MoSb2O6 in P-1, no. 2 by r2SCAN with spin–orbit coupling → undoped electrical conductivity over relaxation time along the best-conducting direction at 900 K 0.00033 ×10¹⁸ per Ω m s, undoped electrical conductivity over relaxation time along the second principal axis at 900 K 0.00017 ×10¹⁸ per Ω m s, undoped σ/τ along the least conducting axis at 900 K 7.6e-05 ×10¹⁸ per Ω m s
ordered BeTe0.75Se0.25 in P-4m2, no. 115, selenium-site nitrogen (NSe), in the growth that favours it most by r2SCAN with HSE06 band edges → energy of formation for net charge 0 with the electron chemical potential at the VBM 2.71 eV, energy of formation for net charge -1 with the electron chemical potential at the VBM 2.81 eV
Sn4TeSe4 in I4/m, no. 87 by r2SCAN+rVV10 → heat of formation -0.36 eV atom⁻¹
film of Ta2AlC (0001) on Ca2Al2O5 (110) by r2SCAN+rVV10 → shortest nearest-neighbour distance across the interface 1.92 Å, interface dipole potential 1.82 eV